Computed values

When wurtz-stannite Li2CdGeS4 is calculated with r2SCAN meta-GGA, the pressure dependence ∂ν_i/∂P of the highest-frequency vibration is 11.4 cm-1/GPa, the Grüneisen constant of the highest-frequency vibration is 1.15, the minimum mode Grüneisen parameter for frequencies at or above 50 cm-1 is -1.1 and the modulus of volume elasticity is 42 GPa. We ran r2SCAN meta-GGA on YPtSn (space group P-62m) and found that its pressure dependence ∂ν_i/∂P of the highest-frequency vibration is 2.7 cm-1/GPa, its Grüneisen constant of the highest-frequency vibration is 1.71, its minimum mode Grüneisen parameter for frequencies at or above 50 cm-1 is 1.6 and its modulus of volume elasticity is 119 GPa. When YPdGa2 (space group Cmcm) is calculated with r2SCAN meta-GGA, the pressure dependence ∂ν_i/∂P of the highest-frequency vibration is 3.5 cm-1/GPa, the Grüneisen constant of the highest-frequency vibration is 1.66, the minimum mode Grüneisen parameter for frequencies at or above 50 cm-1 is 1.5 and the modulus of volume elasticity is 106 GPa. We ran r2SCAN meta-GGA on HfZrO4 (space group I41md) and found that its pressure dependence ∂ν_i/∂P of the highest-frequency vibration is 5.4 cm-1/GPa, its Grüneisen constant of the highest-frequency vibration is 1.47, its minimum mode Grüneisen parameter for frequencies at or above 50 cm-1 is -8.2 and its modulus of volume elasticity is 216 GPa. We ran r2SCAN+rVV10 on Ag2GaAlTe4 (space group I-4) and found that its pressure dependence ∂ν_i/∂P of the highest-frequency vibration is 8.2 cm-1/GPa, its Grüneisen constant of the highest-frequency vibration is 1.33, its minimum mode Grüneisen parameter for frequencies at or above 50 cm-1 is -0.4 and its modulus of volume elasticity is 50 GPa. We ran r2SCAN meta-GGA on YIr2Si2 (space group I4/mmm) and found that its pressure dependence ∂ν_i/∂P of the highest-frequency vibration is 5.0 cm-1/GPa, its Grüneisen constant of the highest-frequency vibration is 1.95, its minimum mode Grüneisen parameter for frequencies at or above 50 cm-1 is 1.21 and its modulus of volume elasticity is 188 GPa. We ran r2SCAN meta-GGA on Sn5(PO4)6 (space group R-3) and found that its pressure dependence ∂ν_i/∂P of the highest-frequency vibration is 4.9 cm-1/GPa, its Grüneisen constant of the highest-frequency vibration is 0.27, its minimum mode Grüneisen parameter for frequencies at or above 50 cm-1 is -1.6 and its modulus of volume elasticity is 66 GPa. We ran r2SCAN meta-GGA on CaAu (space group Cmcm) and found that its pressure dependence ∂ν_i/∂P of the highest-frequency vibration is 5.5 cm-1/GPa, its Grüneisen constant of the highest-frequency vibration is 1.50, its minimum mode Grüneisen parameter for frequencies at or above 50 cm-1 is 1.0 and its modulus of volume elasticity is 52 GPa. When cementite-type Cr3C is calculated with r2SCAN meta-GGA, the pressure dependence ∂ν_i/∂P of the highest-frequency vibration is 5.3 cm-1/GPa, the Grüneisen constant of the highest-frequency vibration is 1.44, the minimum mode Grüneisen parameter for frequencies at or above 50 cm-1 is 0.06 and the modulus of volume elasticity is 184 GPa.